Calculations on monoclinic CaSbO2Cl (space group #11) with r²SCAN+D3(BJ) yield a unit-cell volume (Z = 2) of 187.2 Å³.

With PBEsol, we obtain for Fe2Se2S (space group C2) a unit-cell volume (20 atoms) of 295.0 Å³.